{"formula": "Mg2Pd8Si", "sg": "Immm", "xc": "DFT-r2SCAN", "interband ε2 averaged over 800–2500 nm": 37}
{"formula": "MgZr2Pd9", "sg": "P4/mmm, No. 123", "xc": "DFT-r2SCAN", "interband ε2 averaged over 800–2500 nm": 14}
{"formula": "Y2MgIn2", "sg": "P4/mbm, No. 127", "xc": "DFT-r2SCAN", "interband ε2 averaged over 800–2500 nm": 29}
{"formula": "SrPdZnGe2", "sg": "I-4m2, No. 119", "xc": "DFT-r2SCAN", "interband ε2 averaged over 800–2500 nm": 18}
{"formula": "Zn3InSb3", "sg": "R-3, No. 148", "xc": "r²SCAN+rVV10", "interband ε2 averaged over 800–2500 nm": 27}